DFT results

## Ru(CO)3(BF4)2·3H2O [No. 148]
r²SCAN+rVV10 results
convex hull distance ΔE_hull: 15 meV per atom
E_coh: 4.91 eV/atom
mass density: 2.54 g/cm3

## Rb2CaCu2Cl6 [C2/m]
r²SCAN+rVV10 results
convex hull distance ΔE_hull: 46 meV per atom
E_coh: 3.64 eV/atom
mass density: 3.08 g/cm3

## Cs2LiTiSb2 [No. 72]
r²SCAN+rVV10 results
convex hull distance ΔE_hull: 0.0 meV per atom
E_coh: 2.97 eV/atom
mass density: 4.52 g/cm3
formation energy with SOC: -0.690 eV/atom

## C22H10Cl4N2 [P-1]
r²SCAN+rVV10 results
convex hull distance ΔE_hull: 347 meV per atom
E_coh: 5.41 eV/atom
mass density: 1.62 g/cm3